NiSc₃ (Immm, no. 71) by r²SCAN → cell volume 160.2 Å³, number of formula units Z 2, volume per atom 20.02 Å³
Cd₂Mg₄SSe₂Te₃ (Cm, no. 8) by PET-OMAD-S (machine-learned potential) → cell volume (Z = 2) 706.2 Å³